Simulation summary

crystal & theory & result \\
\hline
R-3c AlF$_3$(10-14)/Fddd Sc$_2$Te$_3$(001) heterointerface & r2SCAN+rVV10 with HSE06 band edges & valence band offset ΔE$_v$ (positive if lower in Sc$_2$Te$_3$) -7.99 eV; conduction band offset ΔE$_c$ (positive if lower in Sc$_2$Te$_3$) 2.43 eV \\
Cmce Bi$_2$TeO$_6$(010)/Fd-3m Ca$_2$Ta$_2$O$_7$(100) heterointerface & r2SCAN+rVV10 with HSE06 band edges & valence band offset ΔE$_v$ (positive if lower in Ca$_2$Ta$_2$O$_7$) -0.683 eV; conduction band offset ΔE$_c$ (positive if lower in Ca$_2$Ta$_2$O$_7$) -1.43 eV \\